DFT results

SnSeS [No. 186], calculated at 600 K by r2SCAN+rVV10 => median free path (heat carriers) 22 nm, median speed (heat carriers) 2.6 km/s, median lifetime (heat carriers) 6.1 ps
WCaO4 [No. 13], calculated at 600 K by r2SCAN => median free path (heat carriers) 2.6 nm, median speed (heat carriers) 2.6 km/s, median lifetime (heat carriers) 1.2 ps
PtBaO3 [No. 186], calculated at 300 K by r2SCAN => median free path (heat carriers) 22 nm, median speed (heat carriers) 4.4 km/s, median lifetime (heat carriers) 5.3 ps
Ni4ZrHf2As4 [No. 6], calculated at 300 K by r2SCAN => median free path (heat carriers) 42 nm, median speed (heat carriers) 2.5 km/s, median lifetime (heat carriers) 14 ps
GaRhFeTi [No. 216], calculated at 600 K by r2SCAN => median free path (heat carriers) 13 nm, median speed (heat carriers) 2.9 km/s, median lifetime (heat carriers) 5.4 ps
ULi2K2Se4 [No. 12], calculated at 300 K by r2SCAN+rVV10 => median free path (heat carriers) 16 nm, median speed (heat carriers) 1.8 km/s, median lifetime (heat carriers) 9.3 ps
YAgW2O8 [P2/c], at 300 K by r2SCAN => median free path (heat carriers) 1.4 nm, median speed (heat carriers) 1.9 km/s, median lifetime (heat carriers) 0.76 ps
AlRhZrMg [No. 216], calculated at 300 K by r2SCAN => median free path (heat carriers) 31 nm, median speed (heat carriers) 2.9 km/s, median lifetime (heat carriers) 10 ps
SnSr2N2 [No. 64], calculated at 300 K by r2SCAN => median free path (heat carriers) 38 nm, median speed (heat carriers) 2.6 km/s, median lifetime (heat carriers) 14 ps
VK2As2 [No. 72], calculated at 600 K by r2SCAN+rVV10 => median free path (heat carriers) 6.1 nm, median speed (heat carriers) 2.1 km/s, median lifetime (heat carriers) 2.6 ps
AlTe [No. 12], calculated at 300 K by r2SCAN+rVV10 => median free path (heat carriers) 54 nm, median speed (heat carriers) 1.6 km/s, median lifetime (heat carriers) 29 ps
MgZrB2O6 [No. 148], calculated at 300 K by r2SCAN => median free path (heat carriers) 32 nm, median speed (heat carriers) 3.9 km/s, median lifetime (heat carriers) 6.5 ps
Ga4Mn [No. 229], calculated at 300 K by r2SCAN => median free path (heat carriers) 24 nm, median speed (heat carriers) 2.5 km/s, median lifetime (heat carriers) 11 ps
SnSiS3 [No. 14], calculated at 300 K by r2SCAN+rVV10 => median free path (heat carriers) 27 nm, median speed (heat carriers) 2.0 km/s, median lifetime (heat carriers) 13 ps
3R delafossite CuYO2, calculated at 300 K by r2SCAN => median free path (heat carriers) 140 nm, median speed (heat carriers) 3.3 km/s, median lifetime (heat carriers) 39 ps
Ga4In2O9 [No. 165], calculated at 600 K by r2SCAN => median free path (heat carriers) 18 nm, median speed (heat carriers) 3.2 km/s, median lifetime (heat carriers) 4.5 ps
HgMgSe2 [No. 160], calculated at 300 K by r2SCAN+rVV10 => median free path (heat carriers) 9.8 nm, median speed (heat carriers) 2.0 km/s, median lifetime (heat carriers) 4.6 ps
In2CuAsTe2 [No. 119], calculated at 600 K by r2SCAN+rVV10 => median free path (heat carriers) 58 nm, median speed (heat carriers) 1.9 km/s, median lifetime (heat carriers) 28 ps
PtBaTeO6 [No. 149], calculated at 600 K by r2SCAN => median free path (heat carriers) 12 nm, median speed (heat carriers) 2.4 km/s, median lifetime (heat carriers) 6.0 ps
Cr2S3 [P-31c], at 600 K by r2SCAN => median free path (heat carriers) 33 nm, median speed (heat carriers) 3.3 km/s, median lifetime (heat carriers) 9.8 ps
Mg2Ba3Sb4 [No. 12], calculated at 300 K by r2SCAN+rVV10 => median free path (heat carriers) 19 nm, median speed (heat carriers) 1.6 km/s, median lifetime (heat carriers) 13 ps
InMnZnS4 [No. 74], calculated at 300 K by r2SCAN => median free path (heat carriers) 85 nm, median speed (heat carriers) 3.0 km/s, median lifetime (heat carriers) 27 ps
t-FeLiO2 [No. 33], calculated at 300 K by r2SCAN+U => median free path (heat carriers) 83 nm, median speed (heat carriers) 3.2 km/s, median lifetime (heat carriers) 24 ps
Hf2N2Se [P-3m1], at 600 K by r2SCAN => median free path (heat carriers) 15 nm, median speed (heat carriers) 2.3 km/s, median lifetime (heat carriers) 6.8 ps